Calculated properties

When trigonal Sn5Ge7 (P3) is calculated with PET-OMAD-S (machine-learned potential), the volume of the conventional unit cell is 330.3 Å³ and the number of formula units Z is 1.

When orthorhombic PbGeTeS (Pmn2_1) is calculated with GGA-PBE, the volume of the conventional unit cell is 223.9 Å³ and the number of atoms in the cell is 8.

We ran GFN1-xTB (tight binding) on In3Ga3AsP5 (Pm) and found that its volume of the conventional unit cell (Z = 2) is 613.1 Å³.

We ran GGA-PBEsol on orthorhombic HfO2 (Pbca) and found that its volume of the conventional unit cell is 274.5 Å³, its number of formula units Z is 8 and its volume per atom is 11.44 Å³.

When monoclinic RbTl3Ce2Se6 (C2/m) is calculated with r2SCAN+rVV10, the volume of the conventional unit cell is 751.4 Å³ and the number of formula units Z is 2.

We ran r2SCAN meta-GGA on Pt3Ga2Al3Si (Imm2) and found that its volume of the conventional unit cell is 304.0 Å³ and its number of formula units Z is 2.

We ran DFT-LDA on Pt6Li6Zn2SnGe (Fmm2) and found that its volume of the conventional unit cell (64 atoms) is 891.9 Å³ and its volume per atom is 13.94 Å³.

We ran GGA-PBEsol on monoclinic ordered Sn0.75Si0.75Ge0.5C (Cm) and found that its volume of the conventional unit cell (24 atoms) is 392.5 Å³.

When skutterudite RhSb3 is calculated with B3LYP, the volume of the conventional unit cell is 838.1 Å³, the number of atoms in the cell is 32 and the volume per atom is 26.19 Å³.

We ran r2SCAN meta-GGA on rhombohedral Eu2Rh3Au (R-3m) and found that its volume of the conventional unit cell (hexagonal axes, 18 atoms) is 341.6 Å³ and its volume per atom is 18.98 Å³.

We ran r2SCAN+rVV10 on Fe5Si (P-3m1) (remark: doubtful) and found that its volume of the conventional unit cell (Z = 1) is 68.14 Å³ and its volume per atom is 11.36 Å³.

When Na3Mn2NiP3 (Cmme) is calculated with r2SCAN meta-GGA, the volume of the conventional unit cell (Z = 4) is 629.6 Å³ and the volume per atom is 17.49 Å³.

We ran PET-OMAD-S (machine-learned potential) on chalcopyrite CuGaTe2 (I-42d) and found that its volume of the conventional unit cell is 430.8 Å³ and its number of formula units Z is 4.

We ran GGA-PBEsol on tetragonal LaInPo (P4/nmm) and found that its volume of the conventional unit cell is 567.9 Å³, its number of atoms in the cell is 18 and its volume per atom is 31.55 Å³.

When TlSrLaCl6 (P-31c) is calculated with r2SCAN+rVV10, the volume of the conventional unit cell is 612.5 Å³ and the number of formula units Z is 2.

We ran r2SCAN+D4 on ZrSiTe (P4/nmm) and found that its volume of the conventional unit cell (6 atoms) is 135.6 Å³.